## L12 Pd3Ti in Pm-3m, No. 221
LDA+SOC results
average electron speed at the Fermi level: 2.648 10⁵ m/s

## hcp Re in P63/mmc, No. 194, +1.5% biaxial strain in the (10-10) plane
LDA+SOC results
remark: doubtful
average electron speed at the Fermi level: 4.908 10⁵ m/s

## alpha-CTa2, at 9 GPa
LDA results
remark: doubtful
average electron speed at the Fermi level: 4.011 10⁵ m/s

## AgPtRuTa in F-43m, No. 216
r2SCAN results
average electron speed at the Fermi level: 4.909 10⁵ m/s
Hill shear modulus: 47.17 GPa
Hill Young's modulus EH: 132.8 GPa
second-order elastic constant C11: 249.4 GPa
second-order elastic constant C12: 233.8 GPa
second-order elastic constant C44: 122.3 GPa

## CNb in P63/mmc, No. 194, on the lattice of NbN
LDA results
remark: doubtful
average electron speed at the Fermi level: 4.327 10⁵ m/s

## L12 PdCu3 in Pm-3m, +0.8% biaxial strain in the (001) plane
optB86b-vdW results
remark: doubtful
average electron speed at the Fermi level: 6.924 10⁵ m/s

## hcp La in P63/mmc, at 8 GPa
PBEsol results
average electron speed at the Fermi level: 4.431 10⁵ m/s
Drude plasma energy ħω_p averaged over directions: 6.897 eV
bare in-plane plasma frequency ωp,ab: 6.469 eV
intraband plasma frequency ωp (E ∥ c): 7.683 eV
⟨ρλ⟩ (orientational average): 6.378 10⁻¹⁶ Ω m²
(ρλ)_ab: 7.117 10⁻¹⁶ Ω m²

## nickeline (NiAs) in P63/mmc, -2% biaxial strain in the (0001) plane
PBEsol results
remark: doubtful
average electron speed at the Fermi level: 5.787 10⁵ m/s

## CuAl2 in P4/mmm
PBEsol results
remark: doubtful
average electron speed at the Fermi level: 10.24 10⁵ m/s

## SiSr in Cmcm, No. 63, on the lattice of BaSi
r2SCAN results
remark: doubtful
average electron speed at the Fermi level: 3.814 10⁵ m/s

## hcp Mg in P63/mmc, No. 194
PBE results
remark: doubtful
average electron speed at the Fermi level: 9.440 10⁵ m/s

## hcp Ti, -3.6% biaxial strain in the (0001) plane
LDA results
remark: doubtful
average electron speed at the Fermi level: 2.426 10⁵ m/s

## N2TiZr in P-6m2, No. 187
r2SCAN results
remark: doubtful
average electron speed at the Fermi level: 4.148 10⁵ m/s

## B2 CuPd in Pm-3m, No. 221, at 20 GPa
PBEsol results
average electron speed at the Fermi level: 3.814 10⁵ m/s
Drude plasma energy ħω_p averaged over directions: 6.482 eV
⟨ρλ⟩ (orientational average): 7.622 10⁻¹⁶ Ω m²

## TaVSi in P3m1
r2SCAN results
remark: doubtful
average electron speed at the Fermi level: 3.913 10⁵ m/s

## NiCu in Pm-3m
BLYP results
average electron speed at the Fermi level: 2.195 10⁵ m/s
largest atomic spin magnetic moment: 0.168 Bohr magnetons

## L12 Al3Sc, on the lattice of ScGa3
WC results
remark: doubtful
average electron speed at the Fermi level: 7.352 10⁵ m/s

## alpha′-Ag3In in Pm-3m, at 5 GPa
LDA results
average electron speed at the Fermi level: 12.83 10⁵ m/s

## In2NSb in R3m, No. 160, on the lattice of In2NAs
BLYP results
remark: doubtful
average electron speed at the Fermi level: 4.674 10⁵ m/s

## B2 AlCo
r2SCAN results
remark: doubtful
average electron speed at the Fermi level: 2.960 10⁵ m/s

## Mo3Ta in P4/mmm, No. 123
PBEsol results
average electron speed at the Fermi level: 6.815 10⁵ m/s
Drude plasma energy ħω_p averaged over directions: 7.790 eV
bare in-plane plasma frequency ωp,ab: 7.780 eV
intraband plasma frequency ωp (E ∥ c): 7.809 eV
⟨ρλ⟩ (orientational average): 7.170 10⁻¹⁶ Ω m²
(ρλ)_ab: 7.191 10⁻¹⁶ Ω m²

## LaPb3 in Pm-3m, No. 221, at 4 GPa
r2SCAN+D3(BJ) results
remark: doubtful
average electron speed at the Fermi level: 5.778 10⁵ m/s

## In3La in Pm-3m, No. 221
PBE+D3(BJ) results
remark: doubtful
average electron speed at the Fermi level: 5.801 10⁵ m/s

## hexagonal close-packed Lu, at 8 GPa
PBE results
remark: doubtful
average electron speed at the Fermi level: 3.248 10⁵ m/s